Ag2 Ge1 La1 Si1 [I4mm, #107]; r2SCAN; bulk modulus 92 GPa
hafnium titanium nitride HfTi2N2 [Immm, #71]; r2SCAN; bulk modulus 213 GPa
calcium platinum arsenide Ca3PtAs2 [Pnma, #62]; r2SCAN; bulk modulus 55 GPa
ceria (CeO2) [Fm-3m, #225]; rVV10; bulk modulus 173 GPa; vs expt.: bulk modulus 220 GPa (fluorite)
ZrW2O8 [P213]; r²SCAN+rVV10; bulk modulus 101 GPa; vs expt.: bulk modulus 72.5 GPa (cubic)
Cu2 Ga1 In1 Se2 Te2 [Fmm2, #42]; SevenNet-l3i5 (machine-learned potential); bulk modulus 53 GPa
lanthanum zinc germanide La3Zn4Ge4 [Immm, #71]; r2SCAN; bulk modulus 80 GPa
La12Ni6O25 [C222]; r²SCAN+U; bulk modulus 147 GPa
magnesium manganese titanium oxide MgMn3TiO8 [Cm, #8]; r²SCAN+U; bulk modulus 131 GPa
rhodium technetium oxide RhTc2O6 [P4_2/mnm, #136]; r2SCAN; bulk modulus 258 GPa
η-Ti3NiAl2N; r2SCAN; bulk modulus 177 GPa
Al1 N3 Si1 Sr1 [P2_1, #4]; r2SCAN; bulk modulus 172 GPa
V3Rh2Pt intermetallic [P4/mmm, #123]; MACE-MPA-0 (machine-learned potential); bulk modulus 225 GPa
sodium tantalum bismuth oxide Na2TaBiO6 [R3, #146]; PBEsol; bulk modulus 129 GPa
B2 Fe1 O6 V1 [R32, #155]; r²SCAN+U; bulk modulus 200 GPa
copper magnesium aluminum oxide Cu3Mg2AlO8 [P4_332, #212]; r²SCAN+U; bulk modulus 178 GPa